1. In4Co (I4/mmm): DFT-HSE06 calculated band-gap energy 0.0 eV